{"compound": "CuVP2S6", "space_group": "P1", "method": "r2SCAN+rVV10", "elastic modulus c44 [GPa]": 9.9, "elastic modulus c55 [GPa]": 9.4, "elastic modulus c66 [GPa]": 40.2, "elastic modulus c14 [GPa]": 0.3, "elastic modulus c15 [GPa]": -0.9, "elastic modulus c16 [GPa]": 3.2}
{"compound": "CoTbSi", "space_group": "Pnma", "method": "r²SCAN", "elastic modulus c11 [GPa]": 209, "elastic modulus c12 [GPa]": 43.3, "elastic modulus c13 [GPa]": 78.7, "elastic modulus c22 [GPa]": 194, "elastic modulus c23 [GPa]": 60.5, "elastic modulus c33 [GPa]": 105}
{"compound": "ZrSr2Se4", "space_group": "Pbam", "method": "r2SCAN+rVV10", "elastic modulus c11 [GPa]": 83.9, "elastic modulus c12 [GPa]": 39.4, "elastic modulus c13 [GPa]": 31.4, "elastic modulus c22 [GPa]": 65.0, "elastic modulus c23 [GPa]": 35.5, "elastic modulus c33 [GPa]": 91.0}
{"compound": "AlAg7", "space_group": "Fm-3m", "method": "r²SCAN", "elastic modulus c11 [GPa]": 132, "elastic modulus c12 [GPa]": 95.6, "elastic modulus c44 [GPa]": 50.7}